r2SCAN+SOC run on Ba3Bi2TeO9 (space group #165) finished: undoped carriers of each sign (900 K) = 2.9e+15 per cm³